{"formula": "monoclinic Y3ONS2", "sg": "C2/m", "case": "hydrogen at an interstitial site, in the growth environment that most promotes this defect", "xc": "r²SCAN with HSE06 band edges", "defect formation energy of the +1 charge state for EF at the valence band edge [eV]": -1.28, "defect formation energy of the -1 charge state for EF at the valence band edge [eV]": 3.39}
{"formula": "orthorhombic Ba2ZnN", "sg": "Pnma", "xc": "r²SCAN+rVV10", "E_f [eV atom⁻¹]": -0.5}